Task: estimate the PBE+D3(BJ) result for AgAuCd2 (Fm-3m).
Answer: conventional cell volume (Z = 4) 294.0 Å³